Na2CdCl4 (Pbam) was studied in r2SCAN, where its shortest Cd–Cl bond length equals 2.59 Å and its shortest Na–Cl bond length equals 2.82 Å.
Within r2SCAN, Ca6SbO8 (Fm-3m) is found to have a shortest Sb–O bond length of 2.14 Å and a shortest Ca–O bond length of 2.39 Å.